Simulation summary

With r2SCAN+rVV10 with HSE06 band edges, we obtain for monolayer MoSe2 on Zr(0001) (remark: this method failed a lab check: a barrier's change between two contacts, against spectra) an electron barrier of 0.684 eV and a hole barrier of 1.121 eV. With r2SCAN+rVV10 with HSE06 band edges, we obtain for monoclinic CuAl (001) on a tetragonal BaSrTi2O6 (110) [perovskite (100)] substrate (remark: this method failed a lab check: a barrier's change between two metals on one substrate) an electron barrier of 0.145 eV and a hole barrier of 3.16 eV. Calculations on I4/mcm TiSb2(112) on R-3m RbSmS2(10-14) with r2SCAN+rVV10 with HSE06 band edges (remark: this method failed a lab check: a barrier's change between two metals on one substrate; 4f levels left out) yield an electron barrier of 1.06 eV and a hole barrier of 2.03 eV. Calculations on ScRh3 on an AlGaN2 (0001) substrate with r2SCAN with HSE06 band edges (remark: this method failed its lab check) yield an electron barrier of 2.55 eV and a hole barrier of 1.64 eV. Calculations on Fd-3m ZrW2(100) on I-42m Cu2HgGeS4(001) with r2SCAN+rVV10 with HSE06 band edges (remark: this method failed a lab check: a barrier's change between two metals on one substrate) yield an electron barrier of 0.58 eV and a hole barrier of 0.51 eV. With r2SCAN+rVV10 with HSE06 band edges, we obtain for fcc Pt (111) on a trigonal SrMg2As2 (0001) substrate (remark: this method failed a lab check: a barrier's change between two metals on one substrate) an electron barrier of 0.95 eV and a hole barrier of 0.91 eV. Calculations on Re on a GaN (0001) substrate with r2SCAN with HSE06 band edges (remark: this method failed its lab check) yield an electron barrier of 1.40 eV and a hole barrier of 1.76 eV. As measured, Re on GaN has a Schottky barrier for electrons of 0.82 eV (1.5e+17 carriers per cm³, n-type, ideality factor 1.1). Calculations on Ba on a ZnTe (110) substrate with r2SCAN with HSE06 band edges (remark: this method failed a lab check: a barrier's change between two contacts on one III–V crystal; this method failed a lab check: a barrier's change between two nitrides or other such compounds on Si or Ge) yield an electron barrier of 0.74 eV and a hole barrier of 1.22 eV. With r2SCAN+rVV10 with HSE06 band edges, we obtain for cubic Ba3SnO (110) on an orthorhombic PtO2 (010) substrate (remark: this method failed a lab check: a barrier's change between two metals on one substrate) an electron barrier of 1.10 eV and a hole barrier of 1.01 eV. With r2SCAN+rVV10 with HSE06 band edges, we obtain for rhombohedral LiPb (11-20) on an orthorhombic Ca3VN3 (100) substrate (remark: this method failed a lab check: a barrier's change between two metals on one substrate) an electron barrier of 1.31 eV and a hole barrier of 0.60 eV. Calculations on Fm-3m ScAs(100) on I-42d AgInSe2(103) with r2SCAN+rVV10 with HSE06 band edges (remark: this method failed a lab check: a barrier's change between two metals on one substrate) yield an electron barrier of 0.25 eV and a hole barrier of 0.63 eV. With r2SCAN with hybrid band edges, we obtain for the amorphous Ga2Zr2O7/4H-SiC interface (remark: a learned potential made the glass; this method failed a lab check: barrier for electrons) an electron barrier of 0.231 eV. With r2SCAN+rVV10 with HSE06 band edges, we obtain for tetragonal HfSiS (001) on an InSe (0001) [P-6m2] substrate (remark: this method failed a lab check: a barrier's change between two metals on one substrate) an electron barrier of 0.10 eV and a hole barrier of 1.01 eV. Calculations on orthorhombic CrB (010) on a cubic Ge (100) substrate with r2SCAN+rVV10 with HSE06 band edges (remark: this method failed a lab check: a barrier's change between two metals on one substrate) yield an electron barrier of 0.45 eV and a hole barrier of 0.22 eV. Calculations on the amorphous Sc0.6B0.4O1.5/GaN interface with r2SCAN with hybrid band edges (remark: a learned potential made the glass; this method failed a lab check: barrier for electrons) yield an electron barrier of 2.867 eV. Calculations on a CuAu (101)/BAs (110) stack with r2SCAN+rVV10 with HSE06 band edges yield an electron barrier of 1.54 eV. Calculations on cubic TiN (100) on a SiO2 (001) [P43212] substrate with r2SCAN+rVV10 with HSE06 band edges (remark: this method failed a lab check: a barrier's change between two metals on one substrate) yield an electron barrier of 2.23 eV and a hole barrier of 5.36 eV. With r2SCAN+rVV10 with HSE06 band edges, we obtain for orthorhombic PtSi (100) on a tetragonal Cu2ZnSnSe4 (100) substrate (remark: this method failed a lab check: a barrier's change between two metals on one substrate) an electron barrier of 0.259 eV and a hole barrier of 0.504 eV. Calculations on monoclinic HfTe3 (001) on a cubic NaCl (100) substrate with r2SCAN+rVV10 with HSE06 band edges (remark: this method failed a lab check: a barrier's change between two metals on one substrate) yield an electron barrier of 4.15 eV and a hole barrier of 2.54 eV. With r2SCAN with HSE06 band edges, we obtain for NiSi2 on a Si (111) substrate, with segregated Li (remark: this method failed its lab check) an electron barrier of 0.14 eV and a hole barrier of 0.98 eV. With r2SCAN with HSE06 band edges, we obtain for Zr3Cu4Si2 on β-Ga2O3(001) (remark: this method failed its lab check) an electron barrier of -0.02 eV and a hole barrier of 4.21 eV. Calculations on a Pt (111)/InTaO4 (−111) stack with r2SCAN+rVV10 with HSE06 band edges yield an electron barrier of 2.68 eV. With r2SCAN+rVV10 with HSE06 band edges, we obtain for tetragonal FePt (001) on a cubic BaO (100) substrate (remark: this method failed a lab check: a barrier's change between two metals on one substrate) an electron barrier of 0.16 eV and a hole barrier of 3.07 eV. Calculations on ScSn2 on β-Ga2O3(100) with r2SCAN with HSE06 band edges (remark: this method failed its lab check) yield an electron barrier of -0.01 eV and a hole barrier of 4.19 eV. With r2SCAN+rVV10 with HSE06 band edges, we obtain for tetragonal TiAl (110) on a cubic GaAs (110) substrate, coincidence cell 2 (remark: this method failed a lab check: a barrier's change between two metals on one substrate) an electron barrier of 0.696 eV and a hole barrier of 0.609 eV. Calculations on rhombohedral Y2C (10-14) on a cubic ZnS (110) substrate with r2SCAN+rVV10 with HSE06 band edges (remark: this method failed a lab check: a barrier's change between two metals on one substrate) yield an electron barrier of 1.41 eV and a hole barrier of 2.00 eV. Calculations on Sc5Si3 on an AlP (110) substrate with r2SCAN with HSE06 band edges (remark: this method failed its lab check) yield an electron barrier of 0.24 eV and a hole barrier of 2.02 eV. Calculations on monoclinic TiO (001) on a hexagonal CuAlO2 (11-20) substrate with r2SCAN+rVV10 with HSE06 band edges (remark: this method failed a lab check: a barrier's change between two metals on one substrate) yield an electron barrier of 1.21 eV and a hole barrier of 2.29 eV. Calculations on PtSi on InGaP2(001) with r2SCAN with HSE06 band edges (remark: this method failed a lab check: a barrier's change between two contacts on one III–V crystal; this method failed a lab check: a barrier's change between two nitrides or other such compounds on Si or Ge) yield an electron barrier of 0.990 eV and a hole barrier of 0.743 eV. Calculations on hexagonal CrSb (10-11) on a hexagonal BN (0001) substrate, coincidence cell 2 with r2SCAN+rVV10 with HSE06 band edges (remark: this method failed a lab check: a barrier's change between two metals on one substrate) yield an electron barrier of 1.68 eV and a hole barrier of 3.84 eV. Calculations on monoclinic ZrTe3 (001) on a rock-salt MgO (100) substrate with r2SCAN+rVV10 with HSE06 band edges (remark: this method failed a lab check: a barrier's change between two metals on one substrate) yield an electron barrier of 5.31 eV and a hole barrier of 1.38 eV. Calculations on tetragonal Ir3Si (001) on an orthorhombic antiperovskite Sr3SiO (010) substrate with r2SCAN+rVV10 with HSE06 band edges (remark: this method failed a lab check: a barrier's change between two metals on one substrate) yield an electron barrier of 0.75 eV and a hole barrier of -0.06 eV.